Within DFT (r2SCAN), Sr2PdCuAl4 [Amm2] is found to have an elastic stiffness constant C11 of 115 GPa, an elastic stiffness constant C12 of 40.1 GPa, an elastic stiffness constant C13 of 27.1 GPa, an elastic stiffness constant C22 of 132 GPa, an elastic stiffness constant C23 of 27.4 GPa and an elastic stiffness constant C33 of 78.3 GPa.